Simulation summary

At the r2SCAN meta-GGA level, a NbSbZr(100) slab in Pnma (7.3 Å film) shows a work function φ of 2.85 eV.
According to r2SCAN meta-GGA, a Ba₂Ir₃O₁₀(001) slab in C2/m (IrO₂ termination above 2 O) has a work function φ of 6.33 eV.
According to DFT-LDA, a Rh₃Ru(0001) slab in P6₃/mmc (8.6 Å film) has a work function φ of 5.57 eV.
According to r²SCAN+rVV10, a Sb₇Te(40-1) slab in C2/m has a work function φ of 4.44 eV.